formula	symmetry	theory	heat capacity at 50 K and constant volume [J/(mol K)]	heat capacity at 100 K and constant volume [J/(mol K)]	heat capacity at 200 K and constant volume [J/(mol K)]	heat capacity at 298 K and constant volume [J/(mol K)]	heat capacity at 600 K and constant volume [J/(mol K)]	heat capacity at 1000 K and constant volume [J/(mol K)]
MgPd2PtO6	Cmmm	DFT-r2SCAN	21	65	138	182	228	241
tetragonal manganese gallium germanide (MnGaGe)	P4/nmm	DFT-r2SCAN	23.4	50.1	66.9	71.1	73.8	74.4
triclinic Gd₃NCl₆	P1̄	DFT-r2SCAN	82	157	212	230	244	247
monoclinic SrGe₃S₄	Pm	DFT-r2SCAN	60.8	123.2	172.0	186.4	196.0	198.4
orthorhombic copper molybdenum oxide (Cu₃Mo₂O₉)	Pnma	DFT-r2SCAN	59	133	220	265	319	337
Tb3CuSiS7	P63	DFT-r2SCAN	71	156	238	266	290	296
Heusler Ni2NbGa	Fm-3m	DFT-r2SCAN	33.2	68.0	89.6	94.8	98.4	99.2
BaPt2S4	P21/m	DFT-r2SCAN	53.2	95.2	140.0	156.1	169.4	172.9